Simulation summary

orthorhombic CsHg<sub>2</sub>AlS<sub>4</sub> in #23 was studied in r2SCAN+rVV10, where its hole effective mass along the b axis equals 1.8 mₑ, its a-axis hole mass m<sub>h</sub>,a equals 2.8 mₑ and its m*<sub>h</sub>,∥c equals 7.1 mₑ.